DFT results

Q: What does Boltzmann equation in r²SCAN+U give for CsRbTi4V6O24 (space group R-3) (temperature: 300)?
A: The mean lattice thermal conductivity at 300 K by the Boltzmann equation in r2SCAN+U is 1.43 W/(m K), the lattice thermal conductivity in its worst direction at 300 K by the Boltzmann equation in r2SCAN+U is 1.41 W/(m K), the ratio of the best direction's lattice thermal conductivity to the worst's at 300 K by the Boltzmann equation in r2SCAN+U is 1.06, the mean width of the phonons, as a share of their frequency, in r2SCAN+U at 300 K is 5.4 % and the share of the lattice thermal conductivity that is tunnelling between modes in r2SCAN+U at 300 K is 60 %.